Simulation summary

Task: estimate the PET-OMat-S (machine-learned potential) result for BeCdZn$_2$Te$_4$ (Cm, monoclinic).
Answer: polycrystalline transverse sound velocity 1.983 km/s and Debye temperature from elastic constants 213.6 K

Task: estimate the MACE-MPA-0 (machine-learned potential) result for Ca$_2$ZnCdAsP (Pm, monoclinic).
Answer: polycrystalline transverse sound velocity 2.271 km/s and Debye temperature from elastic constants 261.4 K

Task: estimate the r2SCAN meta-GGA result for LiAgPb$_2$S$_3$ (Cm, monoclinic).
Answer: polycrystalline transverse sound velocity 1.533 km/s and Debye temperature from elastic constants 176.4 K

Q: What does DFT (PBEsol) give for Cu$_2$Al (Immm, orthorhombic)?
A: The polycrystalline transverse sound velocity is 2.531 km/s and the Debye temperature from elastic constants is 367.9 K.

Q: What does MACE-MPA-0 (machine-learned potential) give for Mg3Ni5PdSb3 (Imm2)?
A: The polycrystalline transverse sound velocity is 2.031 km/s and the Debye temperature from elastic constants is 274.5 K.

Q: What does DFT (PBEsol) give for CrNi5Cu2 (I4/mmm)?
A: The polycrystalline transverse sound velocity is 3.239 km/s and the Debye temperature from elastic constants is 489.7 K.